First-principles data

PtAsBr [P3m1], nanosheet, 1 layer thick | PBE+D3(BJ) | cleavage energy E<sub>cl</sub> 0.42 J/m²
In<sub>4</sub>Se<sub>3</sub>S [Cm], nanosheet, 1 layer thick | PBE+D3(BJ) | cleavage energy E<sub>cl</sub> 0.30 J/m²
Sn2Ge2SSe3 [Pm], sheet, 1 layer | rev-vdW-DF2 | cleavage energy E<sub>cl</sub> 0.53 J/m²
Ga<sub>2</sub>SeS [P3m1], nanosheet, 3L | PET-MAD-S 1.6+D3(BJ) (machine-learned potential) | cleavage energy E<sub>cl</sub> 0.32 J/m²
2H-TaS<sub>2</sub>, nanosheet, 4L | DFT (LDA) | cleavage energy E<sub>cl</sub> 0.28 J/m²
PtS<sub>2</sub> [P-3m1], nanosheet, 1 layer thick | DFT-PBE (remark: doubtful: it includes the strain energy of another functional's geometry) | cleavage energy E<sub>cl</sub> -0.11 J/m²
α-SnO [P4/nmm], nanosheet, 3L | optB88-vdW | cleavage energy E<sub>cl</sub> 0.48 J/m²
WMoS<sub>2</sub>Se<sub>2</sub> [Cm], nanosheet, 2L | MACE-MPA-0+D3(BJ) (machine-learned potential) | cleavage energy E<sub>cl</sub> 0.51 J/m²
Ga2SbAs [P4mm], sheet, 1 layer | PBE+D3(BJ) | cleavage energy E<sub>cl</sub> 0.69 J/m²
ScGe<sub>2</sub>SbS<sub>5</sub> [P3m1], nanosheet, 2L | rev-vdW-DF2 | cleavage energy E<sub>cl</sub> 0.44 J/m²
CuScAsCl [R3m], nanosheet, 2L | optB88-vdW | cleavage energy E<sub>cl</sub> 0.39 J/m²
MgPbO2 [P4mm], sheet, 2 layers | rev-vdW-DF2 | cleavage energy E<sub>cl</sub> 0.19 J/m²